LaGa3O3 (R3m, no. 160) by r²SCAN → mean atomic volume 17.0 Å³ per atom
Ca3Ta2O8 (C2/c, no. 15) by r²SCAN → mean atomic volume 14.0 Å³ per atom
Cs3Au2Br (Immm, no. 71) by r²SCAN → mean atomic volume 48.5 Å³ per atom
V3IrN (Cmcm, no. 63) by r²SCAN → mean atomic volume 11.9 Å³ per atom